Computed values

Compound; Symmetry; Method; Formation energy from the elements [eV per atom]
VCrAlC; No. 164; r2SCAN; -0.3
CaMgIn; No. 189; r2SCAN; -0.4
La2Ru; I4/mmm; r2SCAN+rVV10; -0.2
SnP₂S₆; No. 146; r2SCAN+rVV10; -0.4
ScGe₃N₅; No. 4; r2SCAN; -0.5
Mo₃PtGaN; No. 198; r2SCAN; -0.4
CdTaNi₂; No. 123; HSE06; -0.1
Ag₃SbSe₄; No. 31; r2SCAN+rVV10; -0.1
NaLiMnS₂; No. 8; HSE06; -1.3
TaO(AsO₄); No. 85; HSE06; -2.1
Li₆Ca₁₄P₆SI₁₄; No. 147; r2SCAN; -1.6
ZrNbGaC; No. 187; r2SCAN; -0.7